With HSE03, we obtain for TiNbSiGe in Pmm2 (remark: doubtful) a cell volume of 62.75 Å³ and a number of atoms in the cell of 4.
Calculations on TaW$_4$Ru in P$\bar{3}$m1 with LAK yield a cell volume (Z = 1) of 98.70 Å³ and a volume per atom of 16.45 Å³.
Calculations on ordered In$_{0.125}$Ga$_{0.875}$N in Cm with r2SCAN+rVV10 yield a cell volume (32 atoms) of 378.6 Å³.
Calculations on ZrTa$_2$Pd$_3$Zn$_6$ in Imm2 with HISS yield a cell volume (24 atoms) of 369.5 Å³.
With PET-MAD-S 1.6 (machine-learned potential), we obtain for LaAuZn$_2$Si in Imm2 a cell volume of 191.1 Å³, a number of formula units Z of 2 and a volume per atom of 19.11 Å³.
With DFT-LDA, we obtain for L21 ScCu$_2$In a cell volume (16 atoms) of 242.1 Å³.
Calculations on Hg2FePd3Se6 in P-3m1 with r2SCAN meta-GGA yield a cell volume (Z = 1) of 252.6 Å³ and a volume per atom of 21.05 Å³.
With optB88-vdW, we obtain for PtGe in P6$_3$/mmc a cell volume (4 atoms) of 70.96 Å³.
Calculations on NaNO3 in C2/c with r2SCAN meta-GGA yield a cell volume of 254.8 Å³ and a number of atoms in the cell of 20.
With r2SCAN meta-GGA, we obtain for Ti$_2$CrSi$_6$ in C222 a cell volume (Z = 4) of 476.3 Å³.
With PET-OMat-S (machine-learned potential), we obtain for Ag$_4$Au$_5$Zn in P2/m a cell volume of 175.4 Å³ and a number of formula units Z of 1.
With DFT (PBEsol), we obtain for AgRuAu$_2$ in I$\bar{4}$m2 a cell volume (Z = 2) of 128.7 Å³.
Calculations on HfNi$_4$As$_2$ in P4$_2$/mnm with r2SCAN meta-GGA yield a cell volume (14 atoms) of 182.3 Å³ and a volume per atom of 13.02 Å³.
Calculations on TlPt$_2$S$_3$ in P$\bar{3}$m1 with r2SCAN meta-GGA yield a cell volume of 268.1 Å³ and a number of atoms in the cell of 12.
Calculations on K$_5$Mn$_2$S$_6$ in C2/c with r2SCAN+rVV10 yield a cell volume of 1506 Å³ and a number of atoms in the cell of 52.
With PET-MAD-S 1.6 (machine-learned potential), we obtain for ordered GaP$_{0.5}$As$_{0.5}$ in C2 a cell volume of 515.7 Å³ and a number of atoms in the cell of 24.
With r2SCAN meta-GGA, we obtain for MgWF6 in R-3 a cell volume (hexagonal axes, Z = 3) of 320.4 Å³.
With HISS, we obtain for Zr$_2$ZnIn in I4/mmm a cell volume (8 atoms) of 161.7 Å³ and a volume per atom of 20.22 Å³.
Calculations on Cu2Ru2O5 in Pna21 with r2SCAN meta-GGA yield a cell volume (Z = 4) of 376.6 Å³.
With r2SCAN+rVV10, we obtain for IO$_3$ in P$\bar{1}$ a cell volume of 214.4 Å³ and a number of atoms in the cell of 16.
Calculations on TiWNi$_4$ in C2/m with DFT (PBEsol) yield a cell volume (Z = 2) of 143.2 Å³.
Calculations on GaAl$_4$BAs$_6$ in Cm with r2SCANh+SOC yield a cell volume of 507.3 Å³ and a number of atoms in the cell of 24.
Calculations on BaAl4 in I4/mmm with DFT (PBEsol) yield a cell volume of 230.6 Å³, a number of formula units Z of 2 and a volume per atom of 23.06 Å³.
With HSE06+D3, we obtain for Sr2SnI6 in R-3m a cell volume (hexagonal axes, 27 atoms) of 1237 Å³ and a volume per atom of 45.83 Å³.
With PET-OMAD-S (machine-learned potential), we obtain for LuTi3H8 in Pm-3m a cell volume (Z = 1) of 92.00 Å³.
With r2SCAN meta-GGA, we obtain for ZnBeS2 in Pmc21 a cell volume (8 atoms) of 135.0 Å³.
With DFT (PBE), we obtain for Al$_3$InP$_2$As$_2$ in P1 a cell volume of 375.0 Å³ and a number of formula units Z of 2.
With r2SCAN meta-GGA, we obtain for Zr5MoCu2 in I4/mmm a cell volume (Z = 2) of 302.2 Å³ and a volume per atom of 18.89 Å³.
With HSE06 hybrid DFT, we obtain for Li$_3$Mg$_5$SnBi$_3$ in R3m a cell volume (hexagonal axes) of 931.7 Å³ and a number of atoms in the cell of 36.
Calculations on Cr$_3$Ga$_9$C$_5$ in Amm2 with DFT (PBE) yield a cell volume (Z = 2) of 467.5 Å³ and a volume per atom of 13.75 Å³.
Calculations on ordered InP$_{0.5}$Sb$_{0.5}$ in C2 with DFT (PBEsol) yield a cell volume (24 atoms) of 711.7 Å³.
With r2SCAN meta-GGA, we obtain for Au$_2$RuO$_5$ in Cmmm a cell volume (Z = 4) of 462.4 Å³.